crystal & space group & case & method & result \\
\hline
Heusler ZrCu2Al & Fm-3m & - & r²SCAN & N(E) within ~0.2 eV of E_F 0.291 states/eV per atom; mean Fermi speed 7.705 10⁵ m/s; Drude ħω_p (rms average over x, y and z) 5.477 eV; orientationally averaged ρλ figure of merit 12.31 10⁻¹⁶ Ω m² \\
ordered Ge0.25Si0.75 & P3m1 & (0001) biaxial strain, ε_∥ = +1.6%, ε_⊥ = 0 & PBEsol & energy difference ΔE with respect to the unstrained lattice 7.176 meV/atom; ⟨σ_∥⟩ (tension positive) 3.369 GPa \\
K2Ni3As4 & Fmmm & - & PBE & net magnetization 0.0 Bohr magnetons per atom \\
Li5SiN3 & C2 & - & PBE & volume 9 A^3/atom \\